Simulation summary

## 1T-RhTe2 (P-3m1)
r2SCAN+D4 results
cell volume (Z = 1): 72.15 Å³

## Ba5Sr24 (R3m)
r2SCAN results
cell volume V (hexagonal axes): 5229 Å³
number of formula units Z: 3

## EuBiO4 (C2/c)
r2SCAN+rVV10 results
unit-cell volume (24 atoms): 323.3 Å³
volume per atom: 13.47 Å³

## Y2Pt2In (P4/mbm)
r2SCAN+SOC results
volume of the unit cell: 219.2 Å³
number of atoms in the cell: 10
volume per atom: 21.92 Å³

## Ag3 Ni2 O4 (No. 194)
r2SCAN+U results
conventional cell volume (18 atoms): 211.0 Å³

## Pb5 Sn3 (No. 160)
N12 results
volume of the unit cell (hexagonal axes): 963.3 Å³
number of atoms in the cell: 24

## Ga3AsSe2 (P3m1)
r2SCAN+D4 results
unit cell volume (6 atoms): 144.1 Å³

## ordered In0.25Ga0.75Sb (No. 215)
r2SCAN+rVV10 results
cell volume V: 239.7 Å³
number of atoms in the cell: 8

## Al1 In1 S1 Se2 (No. 9)
r2SCAN+rVV10 results
unit cell volume: 515.6 Å³
number of formula units Z: 4

## In7Zn2 (P-31m)
HSE12s results
volume of the conventional unit cell (Z = 1): 220.0 Å³

## O32 S7 Si1 Te8 (No. 1)
HSE06 results
cell volume V (48 atoms): 759.4 Å³

## B3 O6 Sb1 (No. 5)
r2SCAN+rVV10 results
volume of the unit cell: 213.8 Å³
number of formula units Z: 2

## Al1 Nb1 O4 (No. 13)
PBEsol results
volume of the conventional unit cell (Z = 2): 120.2 Å³
volume per atom: 10.02 Å³

## R8 Sn (R-3)
PBEsol results
unit cell volume (hexagonal axes): 724.1 Å³
number of atoms in the cell: 24

## Ni3CdIn2 (P6/mmm)
r2SCAN+rVV10 results
volume of the unit cell (Z = 1): 100.6 Å³
volume per atom: 16.77 Å³

## WMoS4 (P-6m2)
GFN1-xTB (tight binding) results
remark: doubtful: it relaxed to a cell whose proportions differ from the given one's by over 8%
cell volume: 103.8 Å³
number of formula units Z: 1
volume per atom: 17.30 Å³